Task: estimate the PET-OMat-S (machine-learned potential) result for orthorhombic Zr₂TiN in #71.
Answer: cell volume 135.5 Å³ and number of formula units Z 2

Q: What does optPBE-vdW give for trigonal CoMn₂ in #164 (remark: doubtful)?
A: The cell volume is 70.64 Å³, the number of atoms in the cell is 6 and the volume per atom is 11.77 Å³.

Q: What does DFT-r2SCAN give for orthorhombic CdMg₃S₄ in #31?
A: The cell volume is 371.7 Å³ and the number of atoms in the cell is 16.

Q: What does revPBE give for cubic SrGeO₃ in #221?
A: The cell volume is 58.50 Å³ and the number of formula units Z is 1.